Calculated properties

| compound | space group | system | theory | remark | result |
|---|---|---|---|---|---|
| SnSSe | I41md | +0.5% uniaxial strain along [110] | PET-MAD-S 1.6 (machine-learned potential) | - | mean κ_lat (T = 300 K) 4.180 W/mK; κ_L perpendicular to c at room temperature 4.232 W/mK; κ_ph ∥ c at room temperature 4.076 W/mK; κ_l,avg (300 K, no isotope scattering) 4.231 W/mK |
| tetragonal In2Ca4N | No. 141 | - | r²SCAN | - | CIELAB lightness L* 74; a* (CIELAB colour) 4; b* value 1; chroma (C*_ab) 4 |
| tetragonal NbGaBa2O6 | No. 123 | -1.6% uniaxial strain along [100] | HSE06 | doubtful | directionally averaged hole effective mass (harmonic mean) 1.424 m₀ |
| tetragonal Rh5TiY2B2 | No. 127 | - | r²SCAN | - | imaginary part of the dielectric constant due to interband transitions at 0.5 eV 61; imaginary part of the dielectric constant due to interband transitions at 0.75 eV 46; imaginary part of the dielectric constant due to interband transitions at 1 eV 29; imaginary part of the dielectric constant due to interband transitions at 1.25 eV 20; imaginary part of the dielectric constant due to interband transitions at 1.5 eV 17; imaginary part of the dielectric constant due to interband transitions at 2 eV 16 |
| SiZrOxNy glass (Si:Zr = 95:5, O:N = 41:59) | - | - | r2SCAN+rVV10 | a learned potential made the glass; this method failed its lab check; its conductivities tend to be low | thermal conductivity (Allen-Feldman, 300 K) 1.11 W/mK; thermal diffusivity α at room temperature 0.565 mm²/s |
| triclinic NiAgBr6 | No. 2 | - | r2SCAN+U+rVV10 | - | magnetic moment per atom 0.00 Bohr magnetons per atom |
| tetragonal AlInMnSe4 | No. 82 | - | r2SCAN+rVV10 | without LO-TO splitting | highest Γ-point phonon frequency 365 cm^-1 |
| K3MnCrO8 | R3m | interstitial H, in equilibrium with the phases into which the crystal would decompose | r2SCAN with HSE06 band edges | further charges may be stable; Its formation energy is below zero at every Fermi level, so either the crystal takes up this defect in bulk, or a competing phase that would limit it isn't listed | defect formation energy ΔH_D,q (q = +1, E_F = E_V) -1.04 eV; defect formation energy ΔH_D,q (q = 0, E_F = E_V) -0.26 eV |
| trigonal calcium bisulfide | No. 164 | - | r2SCAN+rVV10 | - | ΔE_hull 51 meV/atom; E_coh 3.66 eV per atom; mass per unit volume 1.86 g cm⁻³ |
| Gd2S3-type yttria | - | F-for-O substitution, site 4c at 0.03 0.25 0.39, in the growth that favours it most | r2SCAN with HSE06 band edges | - | ΔH_f (E_F = E_VBM + E_g/2) -1.71 eV |
| monoclinic GaAgP2S6 | No. 5 | - | r2SCAN and r2SCAN+rVV10 | - | highest linear electro-optical (Pockels) coefficient 0.72 pm/V; (n³r)_max 15.1 pm/V; highest n³r normalized by the relative permittivity in the field direction 1.02 pm/V |
| orthorhombic Au5CuMg2 | No. 55 | - | r²SCAN | - | real part of the relative permittivity at 633 nm -12; ε″(633 nm) 8.3 |